tetragonal YSi2(001)/CaHI(001) stack; r2SCAN+rVV10; shortest interfacial contact distance: 3.72 Å; interface dipole potential: 0.46 eV
AcH2(111)/BaCu2S2(101) stack; r2SCAN+rVV10; shortest interfacial contact distance: 2.89 Å; interface dipole potential: -0.742 eV